Bi2Eu3S4F4 (I4/mmm), (101) surface, top layer F, then Eu and S; r2SCAN+rVV10; work function: 3.16 eV
SrTixGe1−xO3 (x = 0.5)–KxNa1−xNbO3 (x = 0.5) heterointerface, coherently strained to (001)-oriented SrTiO3; a dielectric-dependent hybrid with spin–orbit coupling (remark: this method failed a lab check: barrier for electrons); electron barrier from SrTi0.5Ge0.5O3 into K0.5Na0.5NbO3: -1.66 eV